Calculated properties

At the r2SCAN meta-GGA level, ordered ScTe$_{0.5}$S$_{0.5}$ (P6$_3$/mmc) (on the lattice of Y2TeS) shows a mean distance to the closest neighbouring atom of 2.830 Å and a mean bond length between the Sc site and its 3 nearest neighbours of 2.724 Å.
At the HSE06 hybrid DFT level, Ba$_2$SrI$_6$ (P-62m) (+1.6% uniaxial strain along [11-20], other dimensions held) shows a mean distance to the closest neighbouring atom of 3.546 Å, a distance from barium to the closest atom in its first coordination shell of 3.511 Å and a distance from barium to the furthest atom in its first coordination sphere of 3.811 Å.